crystal, space group, theory, result
Zn7GeS12H12Cl2F2, "P1, #1", DFT (r2SCAN), net moment 0.00 μB per formula unit
Ce2GeCl2, "P-3m1, #164", r²SCAN+D3(BJ), net magnetic moment per formula unit 1.93 μB